rubidium hexaiodostannate (Rb2SnI6) in Fm-3m / PET-OMat-S (machine-learned potential) / volume of the conventional unit cell (Z = 4): 1687 Å³
InGa2N3 in P63mc / GFN1-xTB (tight binding) / volume of the conventional unit cell: 171.3 Å³ / number of atoms in the cell: 12
Sn5Si3 in P-43m / optB88-vdW / volume of the conventional unit cell: 240.6 Å³ / number of atoms in the cell: 8
PtTeO3 in P21/m / vdW-DF-cx / volume of the conventional unit cell: 152.1 Å³ / number of formula units Z: 2